Calculated properties

tetragonal Li2Nb3O10Sr2 (I4/mmm)
functional: r2SCAN
magnetic moment: 0.00 μB/formula unit

γ′-Co3W
functional: r2SCAN
magnetic moment: 1.02 μB per formula unit

orthorhombic Ca4MgSr (Pmma)
functional: r2SCAN
magnetic moment: 0.11 μB per formula unit

tetragonal B2CCeRu2 (I4/mmm)
functional: r2SCAN
net magnetic moment: 0.09 μB per formula unit

tetragonal Mn2MoO5 (I4_1/amd)
functional: r²SCAN+U
total magnetic moment per formula unit: 0.00 μB

EuPdCdCu (F-43m)
functional: PBEsol
remark: another spin order may be lower
magnetic moment: 6.84 μB per formula unit

orthorhombic TeTi2 (Pnnm)
functional: r2SCAN
net magnetic moment: 0.00 μB per formula unit

orthorhombic Al4N4OZn (Cmc2_1)
functional: r2SCAN
total spin moment per formula unit: 0.00 μB

rhombohedral AsU (R-3m)
functional: r2SCAN
total magnetic moment: 2.81 μB per formula unit

monoclinic Cl29Rb5Ti24 (C2/m)
functional: r²SCAN+rVV10
total spin moment per formula unit: 0.00 μB

cubic Br3TlZn (Pm-3m)
functional: r²SCAN+rVV10
net magnetic moment: 0.00 μB per formula unit

orthorhombic Ba6OP3 (Cmc2_1)
functional: r²SCAN+rVV10
net magnetic moment: 0.9 μB/formula unit